r2SCAN+rVV10 gives K₃Sc₂CrSe₆ in C2/m an occupation n_3p per K atom of 6.0, a centroid of the occupied K 3p PDOS (E_VBM = 0) of -13.79 eV, an occupation n_3d per Sc atom of 1.6, an occupation n_3d per Cr atom of 4.7, a centroid of the occupied Cr 3d PDOS (E_VBM = 0) of -1.95 eV and an occupation n_4p per Se atom of 4.9.